{"formula": "Xe", "sg": "Im-3m", "case": "at p = 0.5 GPa", "xc": "G0W0+BSE", "binding energy E_bind of the lowest momentum-direct exciton [eV]": 1.196, "E_opt (first bright exciton) [eV]": 8.431, "lowest photon energy hν with α ≥ 10 μm⁻¹ [eV]": 8.179, "R at 589 nm [%]": 4.713, "refractive index n (λ = 589 nm)": 1.555, "refractive index n (λ = 193 nm)": 1.801, "lab value": "Xe (fcc, Fm-3m) at ambient pressure: exciton binding energy 1.02 eV (Wannier series Rydberg from n>1 states; n=1 exciton deviates, exciton series spectra); Xe (solid, Fm-3m) at ambient pressure: refractive index 1.485 (at 589 nm, 80 K)"}
{"formula": "Sr2CN2F2", "sg": "P-3m1", "xc": "HSE06+BSE", "binding energy E_bind of the lowest momentum-direct exciton [eV]": 1.334, "index of refraction at 589 nm (excitons included)": 1.684}
{"formula": "C6H12N2Te4", "sg": "P-1", "xc": "HSE06+BSE", "binding energy E_bind of the lowest momentum-direct exciton [eV]": 0.466, "E_opt (first bright exciton) [eV]": 1.129}
{"formula": "lithium vanadium oxide Li3VO4", "sg": "P2/c", "case": "[010] axis strained uniaxially by -3%", "xc": "HSE06+BSE", "binding energy E_bind of the lowest momentum-direct exciton [eV]": 1.145, "E_opt (first bright exciton) [eV]": 2.748, "index of refraction at 589 nm (excitons included)": 2.299}